{"formula": "MgCdHg2S4", "sg": "P4mm", "xc": "PET-MAD-S 1.6 (machine-learned potential)", "lowest optical phonon at the zone centre (negative if imaginary) [cm⁻¹]": 36.68}
{"formula": "L12 Ir3Sc", "xc": "Eliashberg theory (on r²SCAN's linear response, with PBEsol's spin-orbit correction)", "Sommerfeld coefficient γ in r2SCAN, with any correction for spin-orbit coupling [mJ/(mol K²)]": 20.17, "superconducting temperature by anisotropic Eliashberg theory in r2SCAN, with any correction for spin-orbit coupling [K]": 6.5, "electron-phonon coupling λ": 0.83, "superconducting temperature by isotropic Eliashberg theory [K]": 6.8, "spread of the superconducting gap over the Fermi surface in r2SCAN, with any correction for spin-orbit coupling [%]": 31, "London penetration depth without defects in r2SCAN, with any correction for spin-orbit coupling [nm]": 48}